Computed values

With r2SCAN+rVV10, we obtain for ZnSr$_2$AsP [Cmc2$_1$, #36] a constant-volume heat capacity at 50 K of 43.0 J/(mol K), a constant-volume heat capacity at 100 K of 86.0 J/(mol K), a constant-volume heat capacity at 200 K of 112.0 J/(mol K), a constant-volume heat capacity at 298 K of 118.5 J/(mol K), a constant-volume heat capacity at 600 K of 123.0 J/(mol K) and a constant-volume heat capacity at 1000 K of 124.0 J/(mol K).

With r2SCAN+rVV10, we obtain for C7H7CoNO6 [C2/c, monoclinic] a constant-volume heat capacity at 50 K of 44 J/(mol K), a constant-volume heat capacity at 100 K of 103 J/(mol K), a constant-volume heat capacity at 200 K of 183 J/(mol K), a constant-volume heat capacity at 298 K of 244 J/(mol K), a constant-volume heat capacity at 600 K of 370 J/(mol K) and a constant-volume heat capacity at 1000 K of 447 J/(mol K).

Calculations on strontium metaborate (SrB2O4) [P2$_1$/c, #14] with r²SCAN yield a constant-volume heat capacity at 50 K of 11.9 J/(mol K), a constant-volume heat capacity at 100 K of 32.9 J/(mol K), a constant-volume heat capacity at 200 K of 68.6 J/(mol K), a constant-volume heat capacity at 298 K of 97.3 J/(mol K), a constant-volume heat capacity at 600 K of 144.2 J/(mol K) and a constant-volume heat capacity at 1000 K of 162.4 J/(mol K).

With r²SCAN, we obtain for cerussite (lead(II) carbonate) (PbCO3) a constant-volume heat capacity at 50 K of 31.5 J/(mol K), a constant-volume heat capacity at 100 K of 55.0 J/(mol K), a constant-volume heat capacity at 200 K of 72.5 J/(mol K), a constant-volume heat capacity at 298 K of 83.5 J/(mol K), a constant-volume heat capacity at 600 K of 105.0 J/(mol K) and a constant-volume heat capacity at 1000 K of 116.0 J/(mol K). Experiment gives PbCO3 (Pnma) a heat capacity of 87.4 J/(mol K) (orthorhombic, 298 K).

Calculations on Cd3Zn2TeSe4 [Imm2] with r2SCAN+rVV10 yield a constant-volume heat capacity at 50 K of 104 J/(mol K), a constant-volume heat capacity at 100 K of 183 J/(mol K), a constant-volume heat capacity at 200 K of 229 J/(mol K), a constant-volume heat capacity at 298 K of 240 J/(mol K), a constant-volume heat capacity at 600 K of 247 J/(mol K) and a constant-volume heat capacity at 1000 K of 249 J/(mol K).

Calculations on CuLu$_3$O$_6$ [P-1, #2] with r²SCAN yield a constant-volume heat capacity at 50 K of 36 J/(mol K), a constant-volume heat capacity at 100 K of 85 J/(mol K), a constant-volume heat capacity at 200 K of 158 J/(mol K), a constant-volume heat capacity at 298 K of 197 J/(mol K), a constant-volume heat capacity at 600 K of 234 J/(mol K) and a constant-volume heat capacity at 1000 K of 244 J/(mol K).

With r²SCAN, we obtain for Ga$_3$Li$_4$Si$_3$O$_{12}$Cl [P-43n, #218] a constant-volume heat capacity at 50 K of 53 J/(mol K), a constant-volume heat capacity at 100 K of 150 J/(mol K), a constant-volume heat capacity at 200 K of 301 J/(mol K), a constant-volume heat capacity at 298 K of 393 J/(mol K), a constant-volume heat capacity at 600 K of 508 J/(mol K) and a constant-volume heat capacity at 1000 K of 547 J/(mol K).

With r2SCAN+rVV10, we obtain for CuGeS$_3$ [P2$_1$/m, #11] a constant-volume heat capacity at 50 K of 31.5 J/(mol K), a constant-volume heat capacity at 100 K of 64.0 J/(mol K), a constant-volume heat capacity at 200 K of 98.5 J/(mol K), a constant-volume heat capacity at 298 K of 111.5 J/(mol K), a constant-volume heat capacity at 600 K of 121.0 J/(mol K) and a constant-volume heat capacity at 1000 K of 123.5 J/(mol K).